With DFT (r2SCAN), we obtain for TiMoN2 (Imm2) (-1.6% biaxial strain in the (001) plane) a strain energy per atom of 13.79 meV atom⁻¹ and an average in-plane stress (σxx + σyy)/2 (tensile > 0) of -14.11 GPa.
Calculations on pyrochlore Ti₂La₂O₇ (Fd3̄m, #227) (+1% isotropic strain within the (110) plane) with PET-MAD-S 1.6+D3(BJ) (machine-learned potential) yield a strain energy per atom of 2.808 meV atom⁻¹ and an average in-plane stress (σxx + σyy)/2 (tensile > 0) of 3.368 GPa.
With PBE+D3, we obtain for CuAu-ordered Ga₂PAs (P4̄m2, #115) (-3% isotropic strain within the (001) plane) (remark: doubtful) a strain energy per atom of 15.49 meV atom⁻¹ and an average in-plane stress (σxx + σyy)/2 (tensile > 0) of -3.971 GPa.
Calculations on Ba2SrTi3O9 (Cm) (+2.25% biaxial strain in the (001) plane) with DFT (PBEsol) yield a strain energy per atom of 5.806 meV atom⁻¹ and an average in-plane stress (σxx + σyy)/2 (tensile > 0) of 3.526 GPa.
Calculations on InP (uniaxial strain ∥ [111]: +2.4%) with Vashishta (force field) yield a strain energy per atom of 4.344 meV atom⁻¹ and a σ_uniaxial (tensile > 0) of 2.328 GPa.
Calculations on GaAs (+1.5% [110]/[001] shear strain) with DFT (PBE) yield a strain energy per atom of 0.854 meV atom⁻¹ and a stress in shear of 0.778 GPa.
Calculations on K3AuO (Pm-3m) (-0.5% biaxial strain in the (001) plane) with MACE-MPA-0+D3(BJ) (machine-learned potential) yield a strain energy per atom of 0.241 meV atom⁻¹ and an average in-plane stress (σxx + σyy)/2 (tensile > 0) of -0.286 GPa.
With DFT (PBEsol), we obtain for ZnMgO₂ (R3̄m, #166) (-0.75% isotropic strain within the (112̄0) plane) a strain energy per atom of 1.286 meV atom⁻¹ and an average in-plane stress (σxx + σyy)/2 (tensile > 0) of -2.627 GPa.